Computed values

Sc15C19 [No. 128] by DFT (r2SCAN) -> mean Bader charge (Sc) 1.73 e, mean Bader charge (C) -1.36 e